Simulation summary

PET-OMat-S (machine-learned potential) predicts that Hf₂C (P3̄1m, trigonal) (cell parameters taken from Ta₂C) (remark: without LO-TO splitting) has a highest Γ-point phonon frequency of 706 cm-1.
r2SCAN+rVV10 gives C₆H₁₄Cl₄N₄ (Pnnm, orthorhombic) (remark: without LO-TO splitting) a highest Γ-point phonon frequency of 3207 cm-1.
hybrid DFT (HSE06) predicts that CaLaZn3In (P3m1) (remark: without LO-TO splitting) has a highest Γ-point phonon frequency of 180 cm-1.
DFT (PBEsol) predicts that B7N4P3 (I-4m2) (at 3 GPa) (remark: without LO-TO splitting) has a highest Γ-point phonon frequency of 1068 cm-1.
PET-OMat-S (machine-learned potential) predicts that CoNi₁₂Au₃ (P4/mmm, tetragonal) (remark: without LO-TO splitting) has a highest Γ-point phonon frequency of 270 cm-1.
SOGGA gives RaSrSe₂ (R3̄m, rhombohedral) (remark: without LO-TO splitting) a highest Γ-point phonon frequency of 142 cm-1.
SevenNet-l3i5 (machine-learned potential) gives AuAlTeSe (P4mm, tetragonal) (remark: without LO-TO splitting) a highest Γ-point phonon frequency of 314 cm-1.
DFT (PBEsol) gives InGaNSb (P3m1) (remark: without LO-TO splitting) a highest Γ-point phonon frequency of 533 cm-1.
PET-MAD-S 1.6 (machine-learned potential) gives FrBr₂ (C2/m, monoclinic) (remark: without LO-TO splitting) a highest Γ-point phonon frequency of 224 cm-1.
r2SCAN+rVV10 predicts that bismuth telluride chloride (BiTeCl) (P6₃mc, hexagonal) (remark: without LO-TO splitting) has a highest Γ-point phonon frequency of 196 cm-1.
rVV10 gives mercury(II) bromide (HgBr₂) (P3m1, trigonal) (cell parameters taken from CdBr₂) (remark: without LO-TO splitting) a highest Γ-point phonon frequency of 148 cm-1.
DFT (PBEsol) predicts that Sn₇Si (R3m, rhombohedral) (+1.5% equibiaxial strain in (112̄0)) (remark: without LO-TO splitting) has a highest Γ-point phonon frequency of 304 cm-1.
GAM predicts that Cd₂HgZnSe₄ (P4̄m2, tetragonal) (remark: without LO-TO splitting) has a highest Γ-point phonon frequency of 180 cm-1.
DFT (r2SCAN) predicts that Na₂AgAs (Cmcm, orthorhombic) (remark: without LO-TO splitting) has a highest Γ-point phonon frequency of 243 cm-1.
DFT (r2SCAN) predicts that bismuth oxytelluride (Bi₂O₂Te) (I4/mmm, tetragonal) (remark: without LO-TO splitting) has a highest Γ-point phonon frequency of 392 cm-1.
DFT (PBEsol) predicts that GeHgS2 (P-3m1) (remark: without LO-TO splitting) has a highest Γ-point phonon frequency of 392 cm-1.
DFT (r2SCAN) gives Sr₂HfSnO₆ (C2/m, monoclinic) (cell parameters taken from Sr₂TiSnO₆) (remark: without LO-TO splitting) a highest Γ-point phonon frequency of 876 cm-1.
DFT (LDA) predicts that Sc₂TeSe₃ (P4̄m2, tetragonal) (remark: without LO-TO splitting) has a highest Γ-point phonon frequency of 229 cm-1.
DFT (LDA) gives ScCuSi (P6₃/mmc, hexagonal) (remark: without LO-TO splitting) a highest Γ-point phonon frequency of 373 cm-1.
DFT (r2SCAN) gives AlYZn2 (Fm-3m) (remark: without LO-TO splitting) a highest Γ-point phonon frequency of 205 cm-1.
SevenNet-0 (machine-learned potential) gives D019 Fe₃Sn (sheared by +1.8% between the [112̄0] and [0001] axes) (remark: without LO-TO splitting) a highest Γ-point phonon frequency of 208 cm-1.
EAM (force field) gives TiMo3 (Immm) (remark: without LO-TO splitting) a highest Γ-point phonon frequency of 305 cm-1.
DFT (LDA) gives Ag₂Sb (Fm3̄m, cubic) (remark: without LO-TO splitting) a highest Γ-point phonon frequency of 158 cm-1.
DFT (r2SCAN) gives GaAlP₂ (Pmm2, orthorhombic) (remark: without LO-TO splitting) a highest Γ-point phonon frequency of 456 cm-1.
rVV10 gives Ti₂SiBiTe₂ (P4̄m2, tetragonal) (remark: without LO-TO splitting) a highest Γ-point phonon frequency of 252 cm-1.
r2SCAN+rVV10 predicts that CsC₃N₃Se₃ (C2/c, monoclinic) (remark: without LO-TO splitting) has a highest Γ-point phonon frequency of 2193 cm-1.
DFT (r2SCAN) gives LiP5 (Pna21) (remark: without LO-TO splitting) a highest Γ-point phonon frequency of 495 cm-1.
PET-OMat-S (machine-learned potential) gives La₂NiFeSi₄ (Amm2, orthorhombic) (remark: without LO-TO splitting) a highest Γ-point phonon frequency of 379 cm-1.
BEEF-vdW gives KHBr₂ (I4/mcm, tetragonal) (remark: without LO-TO splitting) a highest Γ-point phonon frequency of 747 cm-1.
r2SCAN+rVV10 gives SrBi2Te4 (R-3m) (remark: without LO-TO splitting) a highest Γ-point phonon frequency of 148 cm-1.
PET-MAD-S 1.6 (machine-learned potential) predicts that Mo2P3 (P-6m2) (+2.25% biaxial strain in the (0001) plane, other dimensions held) (remark: without LO-TO splitting) has a highest Γ-point phonon frequency of 524 cm-1.
DFT (r2SCAN) gives potassium metagallate (KGaO₂) (P6₃/mmc, hexagonal) (cell parameters taken from KScO₂) (remark: without LO-TO splitting) a highest Γ-point phonon frequency of 528 cm-1.